SevenNet-0 (machine-learned potential) predicts that ordered ZnSe₀.₇₅S₀.₂₅ (P-43m, #215) has a cell volume of 182.1 Å³ and a number of atoms in the cell of 8.